Calculated properties

formula & symmetry & case & functional & remark & static dielectric constant & measured \\
\hline
Al₂Cu₂S₃O & Pm & - & GGA-PBEsol & doubtful & 14 & - \\
K2AuSb & Cmcm & - & r2SCAN and r2SCAN+rVV10 & - & 12 & - \\
CuTiF₆ (copper(II) hexafluorotitanate) & P1̄ & - & r2SCAN and HSE06 & - & 8 & - \\
BiSr₃P & Pnma & - & r2SCAN and r2SCAN+rVV10 & - & 18 & - \\
CaGeN₂ & P4₁2₁2 & - & r²SCAN & - & 13 & - \\
SrLi₂GeTe₄ & I4̄2m & - & r²SCAN & - & 12 & - \\
SrGa₂O₄ (strontium gallate) & P2₁/c & - & r2SCANh & - & 10 & static permittivity 9.2 (ceramic, microwave frequency, sintered at 1275 C) \\
marcasite-type iron diselenide & - & - & r²SCAN & - & 23 & - \\
Ba₃NiTa₂O₉ (barium nickel tantalate) & P3̄m1 & - & GGA-PBEsol & - & 27 & static permittivity 23 (ceramic, at 7 GHz) \\
C₈H₁₂FeK₂N₁₂ & R3̄ & - & r2SCAN and r2SCAN+rVV10 & - & 5 & - \\
ordered Sr₀.₅Ca₀.₅O & P4̄m2 & - & AM05 & - & 7 & - \\
cubic cesium silver bismuth chloride & - & (001) plane strained biaxially by -0.8% & r²SCAN & - & 11 & - \\